Calculated properties

Ca₃AsBr₃ in Pm3̄m; r2SCAN+rVV10; average Ca Bader charge 1.50 e; average As Bader charge -2.01 e; average Br Bader charge -0.83 e
InB₂N₃ in P3m1; HSE06 hybrid DFT; theoretical band gap 1.1 eV
melt-quenched amorphous O₄₅.₄₅Hf₁₈.₁₈Si₁₈.₁₈N₁₈.₁₈, P_Si defect, mean over sites; r2SCAN meta-GGA (remark: the same calculation in HSE06 failed its lab check in oxides; a learned potential made the glass); (0/+1) defect level above the top of the valence band 3.04 eV; (-1/0) defect level above the top of the valence band 1.90 eV; (-1/+1) defect level above the top of the valence band 2.47 eV
InAgNi₄ in F4̄3m, Co_Ni defect, 1 in 16; HSE06 hybrid DFT (remark: doubtful: it includes the strain energy of another functional's geometry); substitutional energy -2.8 eV
Sc3InS6 in R3; r2SCAN meta-GGA; energy above the hull (EAH) 45 meV/atom; cohesive energy E_c 5.02 eV/atom; mass per unit volume 3.42 g/cm^3
BeB2C2 in Pmmn; r2SCAN shifted to the HSE06 gap; a-axis refractive index at 589 nm 3.56; index of refraction along b at a wavelength of 589 nm 2.55; index of refraction for c-polarized light (589 nm) 3.48
Al₂GaN₃ in Cm, at 300 K; r2SCAN meta-GGA; κ_L,a 110 W/(m·K); lattice contribution to the b-axis thermal conductivity 160 W/(m·K); lattice thermal conductivity κ_l in the c direction 120 W/(m·K)
Ga₃IrZr₂ in Cm; r2SCAN meta-GGA; B_0 142 GPa